Computed values

CuAsSe (Pbcn) was studied in r2SCAN meta-GGA, where its F_vib(50 K) equals 28 meV per atom, its F_vib(100 K) equals 23 meV per atom, its F_vib(200 K) equals 1 meV per atom, its F_vib(298 K) equals -31 meV per atom, its F_vib(600 K) equals -175 meV per atom and its F_vib(1000 K) equals -424 meV per atom.
tetragonal W₂RhZn (P4mm) was studied in r2SCAN meta-GGA, where its formation energy from the elements equals -0.18 eV atom⁻¹.
C30H28N2O4S4 (P-1) was studied in r²SCAN+rVV10, where its minimum carbon–hydrogen bond distance d_min equals 1.08 Å, its minimum carbon–oxygen bond distance d_min equals 1.21 Å, its dNN(C–C) equals 1.37 Å, its minimum carbon–nitrogen bond distance d_min equals 1.40 Å and its minimum carbon–sulfur bond distance d_min equals 1.70 Å.
orthorhombic Ti₂Rh₅Ga (Pbam) was studied in r2SCAN meta-GGA, where its color coordinate L* equals 82, its a* (CIELAB colour) equals 0.00, its b* equals -3 and its C* value in CIELAB color space equals 3.
Within r²SCAN+U, spinel Co₃O₄ (absolute temperature 300 K) is found to have a cutoff frequency for 50% of the phonon heat transport of 98 cm^-1 and a cutoff frequency for 90% of the phonon heat transport of 258 cm^-1.
Within r²SCAN+U, β-Li₃TiF₆ is found to have an energy offset ΔE to the next same-spin valence band of 0.00 eV.
Within r²SCAN+U+rVV10, monoclinic TlYCrCl₆ (C2) is found to have an average electron effective mass of 7.90 m_e.
Ti2GeC MAX phase (P63/mmc) was studied in r²SCAN+D3, where its C33 equals 328 GPa, its C44 equals 133 GPa and its C66 equals 115 GPa.